formula  symmetry  theory  result
CoO₃Sn  R-3  r²SCAN+U  mean phonon frequency (Co) 199 cm-1; mean phonon frequency (Sn) 211 cm-1; mean phonon frequency (O) 448 cm-1
CuLa₂O₁₂Se₄  P2₁/c  DFT (r2SCAN)  mean phonon frequency (La) 127 cm-1; mean phonon frequency (Cu) 214 cm-1; mean phonon frequency (Se) 254 cm-1; mean phonon frequency (O) 421 cm-1
Br₃RbV  P6₃cm  r²SCAN+U+rVV10  mean phonon frequency (Rb) 52 cm-1; mean phonon frequency (V) 201 cm-1; mean phonon frequency (Br) 106 cm-1
orthorhombic Cu2GeSe3  Imm2  DFT (r2SCAN)  mean phonon frequency (Cu) 124 cm-1; mean phonon frequency (Ge) 177 cm-1; mean phonon frequency (Se) 155 cm-1
BBaO₄Sb  Pnma  DFT (r2SCAN)  mean phonon frequency (Ba) 97 cm-1; mean phonon frequency (Sb) 157 cm-1; mean phonon frequency (B) 895 cm-1; mean phonon frequency (O) 444 cm-1
stibnite S₃Sb₂  -  r²SCAN+rVV10  mean phonon frequency (Sb) 103 cm-1; mean phonon frequency (S) 214 cm-1
filled skutterudite Fe₄P₁₂Th  -  DFT (r2SCAN)  mean phonon frequency (Th) 91 cm-1; mean phonon frequency (Fe) 309 cm-1; mean phonon frequency (P) 335 cm-1
Ni3TeO8  P2  r²SCAN+U  mean phonon frequency (Ni) 281 cm-1; mean phonon frequency (Te) 241 cm-1; mean phonon frequency (O) 454 cm-1
Cd₃HgTe₄  I-42m  r²SCAN+rVV10  mean phonon frequency (Hg) 59 cm-1; mean phonon frequency (Cd) 94 cm-1; mean phonon frequency (Te) 108 cm-1
La₂O₂Se  P6₃/mmc  DFT (r2SCAN)  mean phonon frequency (La) 135 cm-1; mean phonon frequency (O) 337 cm-1; mean phonon frequency (Se) 132 cm-1
As₄CdGa₂Sn  I-42m  r²SCAN+rVV10  mean phonon frequency 161 cm-1; Debye temperature of the mean phonon frequency 308 K; widest phonon gap 0 cm-1; zero point energy 29.9 meV/atom; isochoric specific heat at 298 K 0.280 J/(g K)
CsFe₂S₃  Cmcm  r²SCAN+rVV10  mean phonon frequency (Cs) 59 cm-1; mean phonon frequency (Fe) 213 cm-1; mean phonon frequency (S) 238 cm-1